Q: What does r²SCAN with HSE06 band edges give for the point defect Ti_i in Zr5Ti7O24 (Pc)?
A: The no. of unpaired e⁻ (charge +4) is 0.00, the no. of unpaired e⁻ (charge +3) is 1, the no. of unpaired e⁻ (charge +2) is 2 and the no. of unpaired e⁻ (charge +1) is 1.